hexagonal tripotassium antimonide; PET-OMat-S (machine-learned potential); conventional cell volume (8 atoms) 353.7 Å³; volume per atom 44.21 Å³
monoclinic Ru2Nb3Ta2 in C2/m, #12; r2SCAN meta-GGA; conventional cell volume 232.8 Å³; number of atoms in the cell 14
Ga2AlAsTe3 in Cc; HSE06 hybrid DFT; conventional cell volume (Z = 4) 815.1 Å³
TmFe2Si2 in I4/mmm; LDA+U; conventional cell volume (Z = 2) 138.1 Å³; volume per atom 13.81 Å³